AlMo3 [Immm, no. 71] / PBEsol / volume per atom 15.1 Å^3/atom